Computed values

Compound, Space group, Case, Method, Remark, Result
film of cubic NaF(100) on cubic CsPbF3(100), -, -, r2SCAN+rVV10 with HSE06 band edges, -, valence band discontinuity ΔEv (positive if higher in NaF) -4.13 eV; conduction band discontinuity ΔEc (positive if higher in NaF) 1.95 eV
chalcopyrite GaSb0.5As0.5, -, at T = 600 K, r2SCAN+rVV10, -, Λ_median of heat-carrying phonons 84 nm; median vg of heat-carrying phonons 2.4 km/s; median τph (heat carriers) 33 ps
Ba3V4O13, C2/c, -, r2SCAN meta-GGA, -, B/G ratio 2.95; vl 4.04 km/s; transverse elastic wave velocity vt 1.95 km/s; average speed of sound 2.19 km/s; ΘD 255 K; minimum lattice thermal conductivity κ_min 0.67 W/(m K)
InAlO3, P6_3/mmc, "O vacancy defect (VO), Wyckoff position 4f (1/3, 2/3, 0.09)", r2SCAN with HSE06 band edges, further charges may be stable, no-phonon line energy for hole trapping by the defect in charge state +1 2.43 eV; Franck–Condon shift for hole capture at charge +1 0.98 eV; average vibrational quantum for hole capture by a center of charge +1 51 meV; lower-bound estimate of the Huang–Rhys parameter S for hole trapping in charge state +1 19.2; classical activation barrier to radiationless hole capture at a centre of charge +1 0.54 eV
Tl2BeBr4, P2_1/m, -, r2SCAN+rVV10, -, B/G ratio 2.54; vl 2.19 km/s; transverse elastic wave velocity vt 1.11 km/s; average speed of sound 1.24 km/s; ΘD 120 K; minimum lattice thermal conductivity κ_min 0.26 W/(m K)
stannite-type CuZn2GaSe4, -, -, r2SCAN meta-GGA, -, formation enthalpy -0.71 eV/atom
Pb3TiO5, P21, -, DD-RSH-CAM with spin-orbit coupling, -, theoretical band gap Eg 4.01 eV
ordered Ge0.8Sn0.2Te, Immm, -, HSE06 hybrid DFT, -, theoretical band gap Eg 0.29 eV